First-principles data

ZnPb4S3Se2 (I4mm) was studied in GGA-PBEsol, where its cell volume V (Z = 2) equals 502.6 Å³ and its volume per atom equals 25.13 Å³.

Within GGA-PBE, Ti2CaO4 (Cmcm) is found to have a volume of the conventional unit cell of 304.9 Å³, a number of formula units Z of 4 and a volume per atom of 10.89 Å³.

RuPt (P4/mmm) was studied in vdW-DF-C09, where its unit cell volume equals 28.47 Å³ and its number of formula units Z equals 1.

Ca2Rh2AsP (Pmc21) was studied in r²SCAN, where its conventional cell volume equals 240.5 Å³ and its number of formula units Z equals 2.